First-principles data

Q: What does PBEsol give for Sc4Cr2MnReC2Si4 (P1, triclinic)?
A: The volume of the unit cell (Z = 1) is 198.1 Å³.